First-principles data

PdZnAs (space group F-43m, cubic) was studied in r2SCAN with the coupling to phonons, where its Sommerfeld coefficient γ in r2SCAN equals 6.56 mJ/(mol K²). MoZn<sub>2</sub> (space group P6<sub>3</sub>/mmc, hexagonal) was studied in r2SCAN with the coupling to phonons, where its Sommerfeld coefficient γ in r2SCAN equals 4.93 mJ/(mol K²). Within r2SCAN with the coupling to phonons, zeta′-Au<sub>5</sub>Sn is found to have a Sommerfeld coefficient γ in r2SCAN of 6.07 mJ/(mol K²). Within r2SCAN with the coupling to phonons, La<sub>2</sub>InGe<sub>2</sub> (space group P4/mbm, tetragonal) is found to have a Sommerfeld coefficient γ in r2SCAN of 8.40 mJ/(mol K²). Pd<sub>3</sub>B (space group Pnma, orthorhombic) was studied in r2SCAN with the coupling to phonons, where its Sommerfeld coefficient γ in r2SCAN equals 4.22 mJ/(mol K²).